K2Ti(IO3)6 (space group R-3) was studied in r2SCAN, where its F_vib including zero-point energy at 50 K equals 61 meV per atom, its F_vib including zero-point energy at 100 K equals 59 meV per atom, its F_vib including zero-point energy at 200 K equals 46 meV per atom, its F_vib including zero-point energy at 298 K equals 24 meV per atom, its F_vib including zero-point energy at 600 K equals -77 meV per atom and its F_vib including zero-point energy at 1000 K equals -267 meV per atom.
tetragonal dirubidium chromium tetrachloride (Rb2CrCl4) (space group I4/mmm, No. 139) was studied in r2SCAN+U+rVV10, where its slope of ln(magnetic moment) vs. ln(volume) equals 0.06 and its inverse volume compressibility equals 26.2 GPa.
Within r2SCAN+U+rVV10, monoclinic Mn(NH3)2I2 (space group C2/m, No. 12) is found to have a manganese 3d occupation number per atom of 5.2, an occupied Mn 3d band center relative to the valence band maximum of -3.35 eV, a nitrogen 2p occupation number per atom of 4.4, an occupied N 2p band center relative to the valence band maximum of -6.27 eV, a hydrogen 1s occupation number per atom of 0.5 and an occupied H 1s band center relative to the valence band maximum of -7.47 eV.
tetragonal Sr2Pd3InSb4 (space group P-4m2, No. 115) was studied in r2SCAN+rVV10, where its ε2^inter(0.5 eV) equals 42, its ε2^inter(0.75 eV) equals 22, its ε2^inter(1 eV) equals 14, its ε2^inter(1.25 eV) equals 14, its ε2^inter(1.5 eV) equals 12 and its ε2^inter(2 eV) equals 12.